r²SCAN gives CoNi4Cu5 [C2/m, monoclinic] a conventional cell volume (20 atoms) of 220.1 Å³ and a volume per atom of 11.00 Å³.
rev-vdW-DF2 gives ScZr2N2S2 [R-3m, rhombohedral] a unit cell volume (hexagonal axes) of 327.8 Å³ and a number of formula units Z of 3.
r2SCAN+rVV10 gives La2CrCoO6 [R-3] a unit cell volume (hexagonal axes) of 350.2 Å³ and a number of formula units Z of 3.
r²SCAN gives Hf2Ta2GaC3 [R-3m, rhombohedral] a conventional cell volume (hexagonal axes) of 322.3 Å³, a number of formula units Z of 3 and a volume per atom of 13.43 Å³.
r2SCAN+SOC gives BaPtZn2Sn [I4mm, tetragonal] a conventional cell volume of 232.1 Å³ and a number of atoms in the cell of 10.
r2SCAN+rVV10 predicts that thallous sulfide [Fd-3m, cubic] has a cell volume V of 1442 Å³ and a number of atoms in the cell of 48.
r2SCAN0 gives orthorhombic perovskite strontium plumbate a unit cell volume (Z = 4) of 285.8 Å³.
MACE-MPA-0+D3(BJ) (machine-learned potential) predicts that SrRuTeO6 [P312, trigonal] has a unit cell volume of 130.0 Å³ and a number of atoms in the cell of 9.
GGA-PBE predicts that CsCl-type ruthenium monosilicide [Pm-3m, cubic] has a unit cell volume of 25.42 Å³, a number of formula units Z of 1 and a volume per atom of 12.71 Å³.
GGA-PBEsol predicts that Zn2SSe [R3m, rhombohedral] has a unit cell volume (hexagonal axes) of 249.5 Å³, a number of formula units Z of 3 and a volume per atom of 20.79 Å³.
PET-OMAD-S (machine-learned potential) predicts that Ti2Sn [P6_3/mmc, hexagonal] has a unit-cell volume of 106.0 Å³ and a number of formula units Z of 2.
GGA-PBE predicts that TbAuCd [P-62m, hexagonal] has a volume of the conventional unit cell of 208.3 Å³ and a number of atoms in the cell of 9.